DFT results

compound  symmetry  theory  result
SrPd4Ge  C2/m  DFT (r2SCAN)  imaginary part of the interband dielectric function at 3 eV 10; imaginary part of the interband dielectric function at 5 eV 4.4
Cu-Au-Zn compound CuAuZn₄  C2/m  DFT (r2SCAN)  imaginary part of the interband dielectric function at 3 eV 9.4; imaginary part of the interband dielectric function at 5 eV 3.9
Mg-Pd-Bi compound Mg₄Pd₅Bi₄  R3m  DFT (r2SCAN)  imaginary part of the interband dielectric function at 3 eV 16; imaginary part of the interband dielectric function at 5 eV 6.5
Sc4PtCu3  P4/mmm  DFT (r2SCAN)  imaginary part of the interband dielectric function at 0.5 eV 74; imaginary part of the interband dielectric function at 0.75 eV 24; imaginary part of the interband dielectric function at 1 eV 12; imaginary part of the interband dielectric function at 1.25 eV 9.3; imaginary part of the interband dielectric function at 1.5 eV 7.6; imaginary part of the interband dielectric function at 2 eV 6.9
Mg-Au-In compound Mg₅AuIn₄  P4/mmm  DFT (r2SCAN)  imaginary part of the interband dielectric function at 3 eV 6.0; imaginary part of the interband dielectric function at 5 eV 1.3
NbIrB₃ (niobium iridium boride)  Cmcm  DFT (r2SCAN)  imaginary part of the interband dielectric function at 3 eV 16; imaginary part of the interband dielectric function at 5 eV 9.9
La₂TiRh₄As₃ (lanthanum titanium rhodium arsenide)  P4̄m2  DFT (r2SCAN)  imaginary part of the interband dielectric function at 3 eV 18; imaginary part of the interband dielectric function at 5 eV 9.5
Cu4BiP10  R3m  DFT (r2SCAN)  imaginary part of the interband dielectric function at 0.5 eV 11; imaginary part of the interband dielectric function at 0.75 eV 10; imaginary part of the interband dielectric function at 1 eV 8.7; imaginary part of the interband dielectric function at 1.25 eV 10; imaginary part of the interband dielectric function at 1.5 eV 9.7; imaginary part of the interband dielectric function at 2 eV 11
Sr4Pd3Bi8  P-4m2  r²SCAN+rVV10  imaginary part of the interband dielectric function at 0.5 eV 78; imaginary part of the interband dielectric function at 0.75 eV 40; imaginary part of the interband dielectric function at 1 eV 20; imaginary part of the interband dielectric function at 1.25 eV 14; imaginary part of the interband dielectric function at 1.5 eV 10; imaginary part of the interband dielectric function at 2 eV 6.3
Y-Pt-Zn-Al compound Y₂Pt₃ZnAl₄  P4̄m2  DFT (r2SCAN)  imaginary part of the interband dielectric function at 3 eV 7.0; imaginary part of the interband dielectric function at 5 eV 8.0
Sc₂BiTe (scandium bismuth telluride)  Pbcm  r²SCAN+rVV10  imaginary part of the interband dielectric function at 0.5 eV 6.8; imaginary part of the interband dielectric function at 0.75 eV 9.9; imaginary part of the interband dielectric function at 1 eV 9.9; imaginary part of the interband dielectric function at 1.25 eV 9.8; imaginary part of the interband dielectric function at 1.5 eV 11; imaginary part of the interband dielectric function at 2 eV 10
Pd₅AlSe (palladium aluminum selenide)  P4/mmm  DFT (r2SCAN)  imaginary part of the interband dielectric function at 0.5 eV 51; imaginary part of the interband dielectric function at 0.75 eV 35; imaginary part of the interband dielectric function at 1 eV 44; imaginary part of the interband dielectric function at 1.25 eV 44; imaginary part of the interband dielectric function at 1.5 eV 46; imaginary part of the interband dielectric function at 2 eV 20
ZrPdAs (zirconium palladium arsenide)  Pmmn  DFT (r2SCAN)  imaginary part of the interband dielectric function at 0.5 eV 49; imaginary part of the interband dielectric function at 0.75 eV 32; imaginary part of the interband dielectric function at 1 eV 25; imaginary part of the interband dielectric function at 1.25 eV 23; imaginary part of the interband dielectric function at 1.5 eV 20; imaginary part of the interband dielectric function at 2 eV 18
PuZn₂P₂ (plutonium zinc phosphide)  P3̄m1  DFT (r2SCAN)  imaginary part of the interband dielectric function at 0.5 eV 21; imaginary part of the interband dielectric function at 0.75 eV 29; imaginary part of the interband dielectric function at 1 eV 20; imaginary part of the interband dielectric function at 1.25 eV 13; imaginary part of the interband dielectric function at 1.5 eV 6.0; imaginary part of the interband dielectric function at 2 eV 5.6
Sr-Sn compound SrSn₄  Cmcm  DFT (r2SCAN)  imaginary part of the interband dielectric function at 0.5 eV 138; imaginary part of the interband dielectric function at 0.75 eV 79; imaginary part of the interband dielectric function at 1 eV 54; imaginary part of the interband dielectric function at 1.25 eV 41; imaginary part of the interband dielectric function at 1.5 eV 31; imaginary part of the interband dielectric function at 2 eV 19
Sr-Rh-Pd-Sn compound SrRhPdSn₂  P4/nmm  DFT (r2SCAN)  imaginary part of the interband dielectric function at 3 eV 5.8; imaginary part of the interband dielectric function at 5 eV 6.2